First-principles data

At the DFT-r2SCAN level, LaMnFeC2 (space group I-4m2) shows a ħω_p (intraband, unscreened) of 3.67 eV, a smallest principal value of unscreened ħω_p of 2.73 eV, an energy of the lowest-lying plasmon of 11.82 eV, a plasmonic FOM (−Re ε/Im ε) at 633 nm of 0.09, a percentage of solar radiation absorbed by an opaque slab of 47 % and a T_vis of a 10 nm film of 30 %.
At the r²SCAN+rVV10 level, La2AsS (space group P4/mmm) shows a ħω_p (intraband, unscreened) of 4.18 eV, an energy of the lowest-lying plasmon of 1.45 eV, a photon-energy span of the clear window above the plasmon of 0.09 eV, a percentage of solar radiation absorbed by an opaque slab of 60 %, a T_vis of a 10 nm film of 63 % and a width of the photon-energy range with hyperbolic dispersion of 0.00 eV.
At the DFT-r2SCAN level, VPdGa2 (space group P4/mmm) shows a ħω_p (intraband, unscreened) of 2.98 eV, a smallest principal value of unscreened ħω_p of 2.71 eV, an energy of the lowest-lying plasmon of 16.29 eV, a percentage of solar radiation absorbed by an opaque slab of 45 %, a T_vis of a 10 nm film of 18 % and a width of the photon-energy range with hyperbolic dispersion of 0.00 eV.
According to DFT-r2SCAN, Sr2PtSn6 (space group Amm2) has a ħω_p (intraband, unscreened) of 4.43 eV, a smallest principal value of unscreened ħω_p of 1.62 eV, an energy of the lowest-lying plasmon of 12.49 eV, a plasmonic FOM (−Re ε/Im ε) at 633 nm of 0.15, a percentage of solar radiation absorbed by an opaque slab of 39 % and a T_vis of a 10 nm film of 30 %.
According to DFT-r2SCAN, Sr2MgGa (space group Fm-3m) has a ħω_p (intraband, unscreened) of 4.13 eV, an energy of the lowest-lying plasmon of 10.21 eV, a plasmonic FOM (−Re ε/Im ε) at 633 nm of 0.42, a percentage of solar radiation absorbed by an opaque slab of 37 %, a T_vis of a 10 nm film of 28 % and a ⟨ε_2^inter⟩ (800–2500 nm) of 24.
At the DFT-r2SCAN level, YAl2Ge (space group P4/mmm) shows a ħω_p (intraband, unscreened) of 6.61 eV, a smallest principal value of unscreened ħω_p of 6.44 eV, an energy of the lowest-lying plasmon of 15.43 eV, a plasmonic FOM (−Re ε/Im ε) at 633 nm of 0.42, a percentage of solar radiation absorbed by an opaque slab of 28 % and a T_vis of a 10 nm film of 16 %.
At the DFT-r2SCAN level, Ca2Pt4AlGe3 (space group P-4m2) shows a ħω_p (intraband, unscreened) of 4.48 eV, a smallest principal value of unscreened ħω_p of 2.96 eV, an energy of the lowest-lying plasmon of 15.03 eV, a plasmonic FOM (−Re ε/Im ε) at 633 nm of 0.78, a percentage of solar radiation absorbed by an opaque slab of 36 % and a T_vis of a 10 nm film of 39 %.
According to DFT-r2SCAN, YFeRuP2 (space group I-4m2) has a ħω_p (intraband, unscreened) of 3.97 eV, a smallest principal value of unscreened ħω_p of 3.34 eV, an energy of the lowest-lying plasmon of 20.42 eV, a percentage of solar radiation absorbed by an opaque slab of 49 %, a T_vis of a 10 nm film of 30 % and a width of the photon-energy range with hyperbolic dispersion of 0.00 eV.
At the DFT-r2SCAN level, Sc2Pd (space group Fd-3m) shows a ħω_p (intraband, unscreened) of 1.04 eV, an energy of the lowest-lying plasmon of 11.25 eV, a percentage of solar radiation absorbed by an opaque slab of 46 %, a T_vis of a 10 nm film of 25 % and a ⟨ε_2^inter⟩ (800–2500 nm) of 36.
According to DFT-r2SCAN, Ca3HfTa3N8 (space group R-3m) has a ħω_p (intraband, unscreened) of 3.16 eV, a smallest principal value of unscreened ħω_p of 2.90 eV, an energy of the lowest-lying plasmon of 1.13 eV, a photon-energy span of the clear window above the plasmon of 0.03 eV, a percentage of solar radiation absorbed by an opaque slab of 69 % and a T_vis of a 10 nm film of 78 %.
At the DFT-r2SCAN level, Zr6GeP2 (space group P-62m) shows a ħω_p (intraband, unscreened) of 2.01 eV, an energy of the lowest-lying plasmon of 18.12 eV, a plasmonic FOM (−Re ε/Im ε) at 633 nm of 0.21, a percentage of solar radiation absorbed by an opaque slab of 43 %, a T_vis of a 10 nm film of 22 % and a width of the photon-energy range with hyperbolic dispersion of 0.00 eV.
At the r²SCAN+rVV10 level, Y8SiP3Te4 (space group R-3m) shows a ħω_p (intraband, unscreened) of 3.69 eV, a smallest principal value of unscreened ħω_p of 2.68 eV, an energy of the lowest-lying plasmon of 1.24 eV, a photon-energy span of the clear window above the plasmon of 0.06 eV, a percentage of solar radiation absorbed by an opaque slab of 63 % and a T_vis of a 10 nm film of 51 %.
At the DFT-r2SCAN level, Zr2Rh3In2 (space group R-3m) shows a ħω_p (intraband, unscreened) of 3.45 eV, a smallest principal value of unscreened ħω_p of 3.16 eV, an energy of the lowest-lying plasmon of 12.33 eV, a percentage of solar radiation absorbed by an opaque slab of 49 %, a T_vis of a 10 nm film of 28 % and a width of the photon-energy range with hyperbolic dispersion of 0.00 eV.
At the DFT-r2SCAN level, Sc3PdO (space group Cmcm) shows a ħω_p (intraband, unscreened) of 2.71 eV, a smallest principal value of unscreened ħω_p of 1.78 eV, an energy of the lowest-lying plasmon of 8.60 eV, a plasmonic FOM (−Re ε/Im ε) at 633 nm of 0.45, a percentage of solar radiation absorbed by an opaque slab of 47 % and a T_vis of a 10 nm film of 43 %.
At the DFT-r2SCAN level, ZrPt9Al2 (space group P4/mmm) shows a ħω_p (intraband, unscreened) of 3.52 eV, a smallest principal value of unscreened ħω_p of 3.28 eV, an energy of the lowest-lying plasmon of 21.29 eV, a percentage of solar radiation absorbed by an opaque slab of 42 %, a T_vis of a 10 nm film of 11 % and a width of the photon-energy range with hyperbolic dispersion of 0.00 eV.
According to DFT-r2SCAN, Zr9TiIn2 (space group P4/mmm) has a ħω_p (intraband, unscreened) of 2.70 eV, a smallest principal value of unscreened ħω_p of 2.45 eV, an energy of the lowest-lying plasmon of 15.99 eV, a plasmonic FOM (−Re ε/Im ε) at 633 nm of 0.25, a percentage of solar radiation absorbed by an opaque slab of 37 % and a T_vis of a 10 nm film of 23 %.